Simulation summary

| Formula | Space group | System | Theory | Remark | Result | lab value |
|---|---|---|---|---|---|---|
| Nb₆CP₂ | P2₁/c | - | r²SCAN | - | number of 4d electrons per niobium atom in filled states 4.2; occupied Nb 4d band center relative to the Fermi level -2.77 eV; number of 2p electrons per carbon atom in filled states 3.1; occupied C 2p band center relative to the Fermi level -4.56 eV; number of 3p electrons per phosphorus atom in filled states 3.5; occupied P 3p band center relative to the Fermi level -5.06 eV | - |
| Sr₃Bi₂Te₂S₄ | R-3m | - | r²SCAN+rVV10 | - | single-axis rms displacement u_rms (Sr, 0 K) 0.042 angstrom; single-axis rms displacement u_rms (Bi, 0 K) 0.038 angstrom; single-axis rms displacement u_rms (Te, 0 K) 0.040 angstrom; single-axis rms displacement u_rms (S, 0 K) 0.055 angstrom | - |
| CaAgBi | F-43m | - | r²SCAN-L | - | ΔH_f -0.56 eV per atom | - |
| FeRh₆Ir₅ | Immm | - | r²SCAN | - | electric field gradient (EFG) V_zz at iron nuclei 1.04 ×10²¹ V/m²; electric field gradient asymmetry η at the iron nucleus 0.20 | - |
| Sr3Cu | P63/mcm | - | r²SCAN+rVV10 | - | electric field gradient (EFG) V_zz at strontium nuclei 2.18 ×10²¹ V/m²; electric field gradient asymmetry η at the strontium nucleus 0.75; magnitude of the Sr quadrupole coupling constant 16.1 MHz; highest ν_NQR(Sr) 2.56 MHz; electric field gradient (EFG) V_zz at copper nuclei -1.10 ×10²¹ V/m²; electric field gradient asymmetry η at the copper nucleus 0.00 | - |
| Ca₆N₃ICl₂ | P-3m1 | - | r²SCAN | - | ΔH_f -1.67 eV per atom | - |
| PtS | P42/m | Ni substituting for Pt (site 3 of 3), 1 in 16 | MN12-SX | - | computed largest eigenvalue gap in the neighborhood of the Fermi level 1.396 eV; computed HOMO-LUMO gap 1.396 eV | PtS (tetragonal, B17, P42/mmc): band gap 0.64 eV (polycrystal, thermal gap, p-type) |
| SrRh₆Ga₁₂ | R-3m | - | r²SCAN | - | number of 4d electrons per rhodium atom in filled states 8.4; occupied Rh 4d band center relative to the Fermi level -2.61 eV; number of 4s electrons per gallium atom in filled states 1.1; occupied Ga 4s band center relative to the Fermi level -6.61 eV; number of 4p electrons per gallium atom in filled states 2.0; occupied Ga 4p band center relative to the Fermi level -3.61 eV | - |
| La₄Ga₆O₁₅ | Ima2 | - | r²SCAN | - | peak center of the strongest Raman line 523 cm-1; area % of the strongest Raman peak 7; absolute Raman scattering efficiency of the strongest line 24 ×10⁻⁹ per cm per sr; Raman efficiency (total) 360 ×10⁻⁹ per cm per sr; mean optical dielectric constant 3.85 | - |
| Ca₄InSnP₂ | Amm2 | - | r²SCAN+rVV10 | - | product of resistivity and electron mean free path along the least favourable axis 471 ×10⁻¹⁶ Ω m² | - |
| Ti₃Ag | P4/nmm | - | r²SCAN | - | imaginary dielectric function ε_2 (interband only) at 0.5 eV 67; imaginary dielectric function ε_2 (interband only) at 0.75 eV 42; imaginary dielectric function ε_2 (interband only) at 1 eV 39; imaginary dielectric function ε_2 (interband only) at 1.25 eV 39; imaginary dielectric function ε_2 (interband only) at 1.5 eV 33; imaginary dielectric function ε_2 (interband only) at 2 eV 21 | - |
| Cr₂PaSbO₈ | I-4m2 | - | r²SCAN+U | - | local magnetic moment on Pa 0.10 μ_B | - |
| Li₂LuYSe₄ | P2/m | - | PET-MAD-S 1.6 (machine-learned potential) | without LO-TO splitting | maximum zone-center phonon frequency (no LO-TO splitting) 266 cm-1 | - |
| C₁₃H₁₇N₃O | Cc | - | r²SCAN+rVV10 | - | NN C–H separation 1.09 angstrom; NN C–N separation 1.16 angstrom; NN C–O separation 1.44 angstrom | - |
| AgCm3SnS7 | P63 | - | r²SCAN | - | energy above the convex hull 6 meV atom⁻¹; cohesive energy 4.73 eV per atom; volumetric mass density 7.32 g/cm3; total magnetic moment 7 μB per formula unit; formation energy E_f calculated with spin–orbit coupling (SOC) -1.533 eV per atom | - |
| amorphous Y₀.₇Ti₀.₃O₁.₄₁N₀.₁₆/GaN interface | - | - | dielectric-dependent PBE0 | a learned potential made the glass | computed insulator bandgap E_g 4.857 eV | - |
| Ir₂PtGe₄ | C2/m | - | r²SCAN | - | real part of the dielectric function at 633 nm 9.0; imaginary relative permittivity (2nk) at 633 nm 19 | - |
| KHgSnBr5 | C2/c | - | r²SCAN+rVV10 | - | computed energy band gap 1.68 eV | - |
| C₅H₄N₂O₂ | Pnma | - | r²SCAN+rVV10 | - | average QTAIM atomic volume of C 8.1 Å^3; average QTAIM atomic volume of H 4.7 Å^3; average QTAIM atomic volume of O 17.0 Å^3; average QTAIM atomic volume of N 15.0 Å^3 | - |
| BaZrO₃ | Imma | - | GGA-PBEsol | - | total (electronic + ionic) dielectric constant 54.4 | BaZrO3 (cubic perovskite, Pm-3m): static permittivity 43 |
| TaCo4Pd | F-43m | - | r²SCAN | - | saturation magnetisation μ_0M_s 0.98 T; spin polarisation P(E_F) -51 % | - |
| SrGa2Si2O8 | C2/c | Li on Sr's site, in the growth that favours it most | r²SCAN with HSE06 band edges | further charges may be stable | formation energy (E_F = E_g/2) 1.38 eV | - |
| Sr₂CuRuO₆ | I4/m | - | r²SCAN+U | - | lightness (L*) 61; a* (CIELAB colour) -3; CIELAB b* 0.00; metric chroma C*_ab 3 | - |
| Ag₂AsPSe₄ | P1 | - | r²SCAN+rVV10 shifted to the HSE06 gap | - | refractive index at 589 nm for light polarized at 49° to a 3.03; refractive index n for 589 nm light polarised at 28° to the c axis 3.34; refractive index at 589 nm for light polarized at 47° to a 3.52 | - |
| TbRuAsO | P4/nmm | mobile electrons | r²SCAN+SOC | The undoped crystal's own electrons and holes change the coefficient by 10 μV/K or more up to 10²¹ per cm³ at 300 K, up to 10²¹ at 600 K and up to 10²¹ at 900 K, and the second set's often at heavier doping and lower temperature too. Those values, of which some even have their sign reversed, hang on the overlap, and on giving electrons and holes the same relaxation time. r2SCAN can close a real gap. In the DFT code and without spin-orbit coupling, HSE06 gives these bands no gap | S (900 K, doping 1e+18 cm⁻³) 10 uV/K; S (900 K, doping 1e+19 cm⁻³) 10 uV/K; S (900 K, doping 1e+20 cm⁻³) 10 uV/K; S (900 K, doping 1e+21 cm⁻³) 10 uV/K | - |
| AgRuF₆ | P-31c | - | HSE06 | - | computed energy band gap 2.07 eV | - |
| Cr₂Ti₇O₁₇ | P-1 | - | r²SCAN+U | - | 24 component of the elastic stiffness tensor in Voigt notation 25.1 GPa; 25 component of the elastic stiffness tensor in Voigt notation 23.1 GPa; 26 component of the elastic stiffness tensor in Voigt notation -1.0 GPa; 34 component of the elastic stiffness tensor in Voigt notation 22.4 GPa; 35 component of the elastic stiffness tensor in Voigt notation -5.1 GPa; 36 component of the elastic stiffness tensor in Voigt notation 26.6 GPa | - |
| Pr₂Tl | Pmmn | - | r²SCAN | - | Fermi-level DOS projected onto Pr 5d orbitals (per eV per Pr atom) 0.64; Fermi-level DOS projected onto Tl 6s orbitals (per eV per Tl atom) 0.012; Fermi-level DOS projected onto Tl 6p orbitals (per eV per Tl atom) 0.37 | - |
| Ca₃CuN₂O | P4/mmm | +1% uniaxial strain along [001] | HSE06 | - | computed energy band gap 0.00 eV | - |
| Sc₃TiC₂Se₂ | P3m1 | - | r²SCAN | - | σ_abs/V for a small spherical nanoparticle in water at λ = 400–700 nm 12 μm²/μm³; σ_abs/V for a small spherical nanoparticle in water at λ = 700–1350 nm 3.7 μm²/μm³ | - |
| LaPt4Zn6 | P-6m2 | (20-21) surface | r²SCAN | - | surface energy per unit area 1.18 J/m2 | - |
| alpha-KHoW₂O₈ | - | (110) face, terminated by O over 2 O, from the bulk band edges | r²SCAN | 4f levels left out | conduction band minimum below the vacuum level 3.20 eV | - |